Simulation summary

formula	space group	method	remark	result
orthorhombic Al3 Nb2 Pt1	Cmmm	hybrid DFT (HSE06)	-	volume of the unit cell 189.8 Å³; number of formula units Z 2
cubic perovskite BaMoO₃	-	PET-MAD-S 1.6 (machine-learned potential)	-	cell volume V 65.94 Å³; number of formula units Z 1
rhombohedral Al9 Ca5	R3̄m	r2SCAN+rVV10	-	conventional cell volume (hexagonal axes) 935.3 Å³; number of atoms in the cell 42; volume per atom 22.27 Å³
tetragonal Cs2 F4 Sr1	I4/mmm	PET-OMAD-S+D3(BJ) (machine-learned potential)	-	unit cell volume (14 atoms) 317.2 Å³
monoclinic Mo2 S5 Se3 W2	Pm	PBE+D3(BJ)	-	unit cell volume 220.2 Å³; number of atoms in the cell 12; volume per atom 18.35 Å³
RbFe2As2	I4/mmm	DFT (PBEsol)	-	volume of the unit cell 198.1 Å³; number of formula units Z 2; volume per atom 19.81 Å³
triclinic Co1 Sn2 Tb1	P1̄	DFT (r2SCAN)	-	conventional cell volume (Z = 2) 176.7 Å³
TiAl2	P-3m1	PET-OMat-S (machine-learned potential)	-	cell volume V 49.82 Å³; number of atoms in the cell 3
orthorhombic Ba4 Bi2 Cu2 O9	Pmmm	DFT (r2SCAN)	-	unit cell volume 295.6 Å³; number of atoms in the cell 17
monoclinic Cr3 Mn1 Na1 S6	C2	DFT (r2SCAN)	-	unit-cell volume (Z = 2) 394.7 Å³
NaNbO3	I-42d	DFT (r2SCAN)	-	volume of the unit cell (Z = 8) 567.2 Å³
tetragonal Ir1 Sc1 Zn2	I4/mmm	DFT (r2SCAN)	-	unit-cell volume 121.1 Å³; number of formula units Z 2
monoclinic In2 Li2 S1 Te3	C2	r2SCAN+D3(BJ)-ATM	-	volume of the conventional unit cell 477.1 Å³; number of formula units Z 2; volume per atom 29.82 Å³
delafossite copper indium oxide	R3̄m	PET-MAD-S 1.6+D3(BJ) (machine-learned potential)	-	conventional cell volume (hexagonal axes, 12 atoms) 162.0 Å³
gamma-InSe	R3m	rVV10	-	conventional cell volume (hexagonal axes) 367.7 Å³; number of atoms in the cell 12
Hg3S2Se	P3m1	Stillinger-Weber (force field)	-	volume of the unit cell 156.5 Å³; number of formula units Z 1; volume per atom 26.08 Å³
LuScNi2B8	Amm2	DFT (PBEsol)	-	conventional cell volume (Z = 2) 211.2 Å³
hexagonal As1 La1 Pt1	P6̄m2	rSCAN	-	cell volume V 67.81 Å³; number of formula units Z 1
Hf3Au	Pm-3n	PET-OMAD-S (machine-learned potential)	-	unit-cell volume 158.1 Å³; number of atoms in the cell 8
monoclinic Hg2 Mn4 Se1 Te5	Cm	DFT (PBEsol)	-	cell volume V (24 atoms) 734.4 Å³
tetragonal Au1 Nd1 O1 S1	P4/nmm	DFT (PBEsol)	-	unit-cell volume (Z = 2) 135.3 Å³
trigonal H8 Lu1 Mg2 Mn1	P3̄m1	DFT (r2SCAN)	-	cell volume V 98.40 Å³; number of formula units Z 1; volume per atom 8.200 Å³
trigonal As1 H1 In1 Rb1	P3m1	MS2	-	unit cell volume 104.7 Å³; number of atoms in the cell 4; volume per atom 26.19 Å³
orthorhombic Hf2 N1 Ti2	Cmmm	DFT (PBEsol)	doubtful: it relaxed to a cell whose proportions differ from the given one's by over 8%	unit cell volume 161.7 Å³; number of formula units Z 2; volume per atom 16.17 Å³
hexagonal Ca1 Cu1 Sb1	P6₃/mmc	DFT (r2SCAN)	-	unit cell volume 140.2 Å³; number of formula units Z 2
cubic Nb1 Ni3	Pm3̄n	DFT (r2SCAN)	-	cell volume V (Z = 2) 98.36 Å³; volume per atom 12.30 Å³
Mg4Sn2STe5	P3m1	MACE-MPA-0 (machine-learned potential)	-	unit cell volume 329.3 Å³; number of formula units Z 1
rhombohedral silver antimony disulfide	R3m	DFT (r2SCAN)	-	cell volume (hexagonal axes) 308.6 Å³; number of formula units Z 3; volume per atom 25.71 Å³
rhombohedral Br2 Fr1 Tl1	R3̄m	B3PW91	-	conventional cell volume (hexagonal axes) 546.8 Å³; number of formula units Z 3; volume per atom 45.57 Å³
orthorhombic Ge2 Nb1 S8 Zr1	Immm	DFT (PBE)	-	volume of the unit cell (24 atoms) 508.8 Å³; volume per atom 21.20 Å³
tetragonal Cr1 Ir1 O6 Sn1	P4₂nm	r2SCAN+U	-	cell volume V (Z = 2) 196.2 Å³; volume per atom 10.90 Å³
tetragonal Cu2 Sc1 Ti1	P4/mmm	DFT (PBEsol)	-	volume of the conventional unit cell 61.17 Å³; number of formula units Z 1